Calculated properties

r²SCAN run on Ba3CaAg4 (space group P4/mmm) finished: elastic stiffness C11 = 42.8 GPa, elastic stiffness C12 = 19.7 GPa, elastic stiffness C13 = 19.0 GPa, elastic stiffness C33 = 50.4 GPa, elastic stiffness C44 = 11.8 GPa, elastic stiffness C66 = 15.9 GPa
r²SCAN run on CsZn4B3O9 (space group P2/c, No. 13) finished: elastic stiffness C44 = 36.9 GPa, elastic stiffness C55 = 32.4 GPa, elastic stiffness C66 = 24.4 GPa, elastic stiffness C15 = 22.3 GPa, elastic stiffness C25 = 8.0 GPa, elastic stiffness C35 = 26.6 GPa
r²SCAN run on Co4Al11 (space group P-1) finished: elastic stiffness C45 = 0.5 GPa, elastic stiffness C46 = -7.7 GPa, elastic stiffness C56 = -6.2 GPa
r²SCAN+rVV10 run on C12H10N2PtS2 (space group C2/c, No. 15) finished: elastic stiffness C44 = 2.5 GPa, elastic stiffness C55 = 2.6 GPa, elastic stiffness C66 = 9.9 GPa, elastic stiffness C15 = 2.6 GPa, elastic stiffness C25 = 2.3 GPa, elastic stiffness C35 = -1.7 GPa
r²SCAN+rVV10 run on Al2Mg2Se5 (space group P-3m1, No. 164) finished: elastic stiffness C11 = 101 GPa, elastic stiffness C12 = 35.8 GPa, elastic stiffness C13 = 14.9 GPa, elastic stiffness C33 = 53.9 GPa, elastic stiffness C44 = 13.5 GPa, elastic stiffness C14 = 1.8 GPa
r²SCAN run on LaFeSn2 (space group P-1) finished: elastic stiffness C45 = 1.3 GPa, elastic stiffness C46 = 1.8 GPa, elastic stiffness C56 = 1.3 GPa
r²SCAN run on FeV3Nb2 (space group P63/mmc, No. 194) finished: elastic stiffness C11 = 296 GPa, elastic stiffness C12 = 124 GPa, elastic stiffness C13 = 148 GPa, elastic stiffness C33 = 267 GPa, elastic stiffness C44 = 78.5 GPa
r²SCAN run on MgAu3In (space group Cm) finished: elastic stiffness C11 = 134 GPa, elastic stiffness C12 = 83.8 GPa, elastic stiffness C13 = 78.7 GPa, elastic stiffness C22 = 124 GPa, elastic stiffness C23 = 98.3 GPa, elastic stiffness C33 = 119 GPa
r²SCAN+rVV10 run on C18H20N2NiO4 (space group P-1, No. 2) finished: elastic stiffness C45 = -0.5 GPa, elastic stiffness C46 = -3.3 GPa, elastic stiffness C56 = 0.9 GPa
r²SCAN+U+rVV10 run on CH2CoO3 (space group R-3, No. 148) finished: elastic stiffness C15 = 1.3 GPa
r²SCAN run on NbEuBa2O6 (space group C2/c, No. 15) finished: elastic stiffness C11 = 218 GPa, elastic stiffness C12 = 92.9 GPa, elastic stiffness C13 = 101 GPa, elastic stiffness C22 = 218 GPa, elastic stiffness C23 = 93.1 GPa, elastic stiffness C33 = 222 GPa
r²SCAN run on Ga2Ca2O5 (space group Ima2, No. 46) finished: elastic stiffness C44 = 59.2 GPa, elastic stiffness C55 = 72.2 GPa, elastic stiffness C66 = 81.9 GPa
r²SCAN+rVV10 run on Bi3Te2S2 (space group C2/m, No. 12) finished: elastic stiffness C44 = 4.8 GPa, elastic stiffness C55 = 8.0 GPa, elastic stiffness C66 = 5.3 GPa, elastic stiffness C15 = 5.2 GPa, elastic stiffness C25 = 12.7 GPa, elastic stiffness C35 = 11.6 GPa
r²SCAN run on Ir4TiSc3 (space group P4/mmm, No. 123) finished: elastic stiffness C11 = 322 GPa, elastic stiffness C12 = 92.1 GPa, elastic stiffness C13 = 145 GPa, elastic stiffness C33 = 269 GPa, elastic stiffness C44 = 83.5 GPa, elastic stiffness C66 = 75.0 GPa
r²SCAN+rVV10 run on C7H11MnN5O7 (space group P-1, No. 2) finished: elastic stiffness C44 = 10.5 GPa, elastic stiffness C55 = 10.3 GPa, elastic stiffness C66 = 5.7 GPa, elastic stiffness C14 = -1.0 GPa, elastic stiffness C15 = -5.3 GPa, elastic stiffness C16 = 0.4 GPa
r²SCAN run on InRhLa4Ge4 (space group C2/m, No. 12) finished: elastic stiffness C11 = 88.8 GPa, elastic stiffness C12 = 67.4 GPa, elastic stiffness C13 = 37.9 GPa, elastic stiffness C22 = 129 GPa, elastic stiffness C23 = 52.8 GPa, elastic stiffness C33 = 118 GPa
r²SCAN+rVV10 run on C6H4Cu2N4S2 (space group P21/c, No. 14) finished: elastic stiffness C46 = 2.1 GPa
r²SCAN run on GaAuAg (space group P-6m2, No. 187) finished: elastic stiffness C11 = 154 GPa, elastic stiffness C12 = 118 GPa, elastic stiffness C13 = 81.5 GPa, elastic stiffness C33 = 109 GPa, elastic stiffness C44 = 16.2 GPa
r²SCAN+rVV10 run on AuCl2 (space group P-1) finished: elastic stiffness C44 = 5.2 GPa, elastic stiffness C55 = 8.7 GPa, elastic stiffness C66 = 1.9 GPa, elastic stiffness C14 = -3.2 GPa, elastic stiffness C15 = -2.4 GPa, elastic stiffness C16 = 1.4 GPa
r²SCAN run on IrNi4Zr (space group F-43m, No. 216) finished: elastic stiffness C11 = 368 GPa, elastic stiffness C12 = 156 GPa, elastic stiffness C44 = 117 GPa
r²SCAN run on La2CaF8 (space group C2/m, No. 12) finished: elastic stiffness C44 = 59.7 GPa, elastic stiffness C55 = 38.9 GPa, elastic stiffness C66 = 39.4 GPa, elastic stiffness C15 = -25.0 GPa, elastic stiffness C25 = 7.2 GPa, elastic stiffness C35 = 5.2 GPa
r²SCAN run on W3Nb (space group Immm, No. 71) finished: elastic stiffness C11 = 489 GPa, elastic stiffness C12 = 177 GPa, elastic stiffness C13 = 177 GPa, elastic stiffness C22 = 447 GPa, elastic stiffness C23 = 222 GPa, elastic stiffness C33 = 443 GPa
r²SCAN run on Zn2RhHf (space group Pmmn, No. 59) finished: elastic stiffness C11 = 259 GPa, elastic stiffness C12 = 111 GPa, elastic stiffness C13 = 98.5 GPa, elastic stiffness C22 = 222 GPa, elastic stiffness C23 = 120 GPa, elastic stiffness C33 = 197 GPa
r²SCAN run on PtMgSi2 (space group P21/m, No. 11) finished: elastic stiffness C46 = 2.5 GPa
r²SCAN+rVV10 run on Ta2HfTe6 (space group C2/m, No. 12) finished: elastic stiffness C11 = 39.8 GPa, elastic stiffness C12 = 15.5 GPa, elastic stiffness C13 = 17.0 GPa, elastic stiffness C22 = 87.1 GPa, elastic stiffness C33 = 81.2 GPa
r²SCAN+U run on V2Mn2SrO8 (space group I41cd, No. 110) finished: elastic stiffness C11 = 141 GPa, elastic stiffness C12 = 54.8 GPa, elastic stiffness C13 = 55.1 GPa, elastic stiffness C33 = 126 GPa, elastic stiffness C44 = 39.0 GPa, elastic stiffness C66 = 34.2 GPa
r²SCAN run on Pt2Pd3 (space group I4/mmm, No. 139) finished: elastic stiffness C11 = 330 GPa, elastic stiffness C12 = 138 GPa, elastic stiffness C13 = 184 GPa, elastic stiffness C33 = 263 GPa, elastic stiffness C44 = 84.2 GPa, elastic stiffness C66 = 38.0 GPa
r²SCAN run on CaNi3P2 (space group C2/m) finished: elastic stiffness C46 = 7.6 GPa
r²SCAN run on WZn2MgO6 (space group R3, No. 146) finished: elastic stiffness C15 = 1.3 GPa
r²SCAN+rVV10 run on GaK3S3 (space group P21/c, No. 14) finished: elastic stiffness C46 = -4.3 GPa
r²SCAN+U run on Co3ZnO7 (space group R-3, No. 148) finished: elastic stiffness C15 = 2.4 GPa
r²SCAN run on Ga2Ag2Y (space group I4/mmm, No. 139) finished: elastic stiffness C11 = 121 GPa, elastic stiffness C12 = 66.5 GPa, elastic stiffness C13 = 79.6 GPa, elastic stiffness C33 = 127 GPa, elastic stiffness C44 = 37.2 GPa, elastic stiffness C66 = 36.0 GPa